Simulation summary

[PET-MAD-S 1.6 (machine-learned potential)] Rb2Pd3S4 (Fddd, no. 70): unit cell volume (72 atoms) = 1799 Å³
[DFT (r2SCAN)] FeIr2 (Immm, no. 71): unit cell volume (Z = 2) = 81.36 Å³, volume per atom = 13.56 Å³
[DFT-PBE] vacancy-ordered double perovskite cesium hexabromoplatinate(IV) (Fm-3m, no. 225): unit cell volume (36 atoms) = 1351 Å³
[DFT-PBEsol] CaTiS3 (calcium titanium sulfide) (Pm-3m, no. 221): unit cell volume = 102.4 Å³, number of formula units Z = 1
[TM] VAu (P21/m): unit cell volume (4 atoms) = 61.12 Å³
[r2SCANh] Be2SiGeP3Sb (P1, no. 1): unit cell volume (8 atoms) = 149.6 Å³
[PET-OMAD-S (machine-learned potential)] CuInS2 (copper indium disulfide) (Pnma, no. 62): unit cell volume (16 atoms) = 306.3 Å³
[DFT (r2SCAN)] Y6RhS5 (C2/m, no. 12): unit cell volume = 521.3 Å³, number of formula units Z = 2, volume per atom = 21.72 Å³
[r2SCAN+rVV10] AuGaSn (F-43m, no. 216): unit cell volume = 260.6 Å³, number of atoms in the cell = 12
[DFT (r2SCAN)] La2ScGe2 (P4/mbm, no. 127): unit cell volume (10 atoms) = 262.1 Å³
[RPBE] Ba2Sn (Pnma): unit cell volume (Z = 4) = 554.6 Å³
[DFT (r2SCAN)] Zr2ZnGa5 (I4/mmm, no. 139): unit cell volume (16 atoms) = 268.0 Å³
[DFT (r2SCAN)] orthorhombic LuFeO3 (Pnma, no. 62): unit cell volume (20 atoms) = 218.4 Å³
[r2SCAN+rVV10] CuMn2Te4 (Fd-3m, no. 227): unit cell volume (Z = 8) = 1418 Å³, volume per atom = 25.33 Å³
[DFT-PBEsol] Sc3ZnN (P63/m): unit cell volume = 169.1 Å³, number of atoms in the cell = 10, volume per atom = 16.91 Å³
[DFT (r2SCAN)] zircon-type lutetium vanadate (I41/amd, no. 141): unit cell volume = 307.9 Å³, number of atoms in the cell = 24, volume per atom = 12.83 Å³
[DFT (r2SCAN)] Na4AlGe (P-3m1): unit cell volume = 407.8 Å³, number of formula units Z = 2
[DFT (r2SCAN)] Zr3Ti2Si3 (P63/mcm, no. 193): unit cell volume (16 atoms) = 280.3 Å³
[HSE12s] GaIn3As4 (P-3m1, no. 164): unit cell volume = 176.5 Å³, number of formula units Z = 1
[r2SCAN+SOC] RhCdAuZn3 (I4/mmm, no. 139): unit cell volume = 367.6 Å³, number of formula units Z = 4, volume per atom = 15.32 Å³
[DFT-PBEsol] TiMoCo2 (Cmmm, no. 65): unit cell volume = 100.1 Å³, number of atoms in the cell = 8, volume per atom = 12.51 Å³
[r2SCAN+U] NaLiNiF6 (P312, no. 149): unit cell volume = 104.0 Å³, number of formula units Z = 1
[MACE-MPA-0 (machine-learned potential)] SrTaNO2 (Ama2, no. 40): unit cell volume (Z = 8) = 536.2 Å³
[DFT (LDA)] Zr3AlN (Cmcm, no. 63): unit cell volume (Z = 4) = 334.0 Å³, volume per atom = 16.70 Å³
[r2SCAN+rVV10] Ba2(OH)4·3H2O (Pm, no. 6): unit cell volume = 195.3 Å³, number of formula units Z = 1, volume per atom = 10.28 Å³
[PBE+D3(BJ)] 2H-gold: unit cell volume (2 atoms) = 34.44 Å³
[SevenNet-0 (machine-learned potential)] AgBiO2 (R-3m, no. 166): unit cell volume (hexagonal axes) = 191.0 Å³, number of formula units Z = 3, volume per atom = 15.92 Å³
[vdW-DF3-opt1] Sn4TiS4Se6 (P3m1, no. 156): unit cell volume = 356.1 Å³, number of formula units Z = 1
[rVV10] CeH2P2O6 (P-3m1): unit cell volume (11 atoms) = 154.1 Å³
[DFT-PBEsol] Mg2Sn2GeO8 (C2): unit cell volume = 306.8 Å³, number of formula units Z = 2
[PET-MAD-S 1.6 (machine-learned potential)] TaWC2 (R-3m): unit cell volume (hexagonal axes) = 128.4 Å³, number of atoms in the cell = 12, volume per atom = 10.70 Å³
[DFT-PBEsol] Be5S4Se (I-4m2, no. 119): unit cell volume = 294.0 Å³, number of formula units Z = 2